| Formula | Space group | System | Theory | Remark | Result |
|---|---|---|---|---|---|
| NaIrF6 (sodium iridium fluoride) | R-3m, no. 166 | - | r²SCAN | - | largest spin moment on one atom 1.307 μB |
| bilayer TiVS4 | - | - | r2SCAN+rVV10 | - | normal stiffness 71.6 GPa/nm; shear stiffness 25.2 GPa/nm; gap between the layers' outermost nuclei 2.91 Å |
| RbDyO2 (10-14) on ZnTe (110) | - | - | r2SCAN+rVV10 | - | work of separation 0.467 J/m²; shortest distance across 1.89 Å; interface dipole -1.86 eV |
| Ni0.333Zn2.667V2O8 | Cmce, no. 64 | randomly substituted solid solution | r2SCAN+U | - | volume 11 Å³/atom |
| amorphous Ca10Mg10Si20O60 | - | Cr-on-Mg substitution (Cr_Mg), mean over sites | HSE | this method missed its lab check; a learned potential made the glass; HSE06 spreads holes too much in silica | vertical level above valence band (charge -1 to 0) 3.29 eV; vertical level below conduction band (charge -1 to 0) 2.44 eV |
| CsK2TiF6 (cesium potassium titanium fluoride) | P21/c, no. 14 | - | r2SCAN+U | - | mean Bader charge (Cs) 0.93 e; mean Bader charge (K) 0.90 e; mean Bader charge (Ti) 2.20 e; mean Bader charge (F) -0.82 e |
| sulvanite-type copper vanadium selenide | - | - | r²SCAN | - | bulk modulus 40 GPa |
| Mg2HfTiO6 (magnesium hafnium titanium oxide) | R3, no. 146 | - | r2SCAN+U | - | density 5.72 g/cm³; energy above competing phases 39 meV/atom |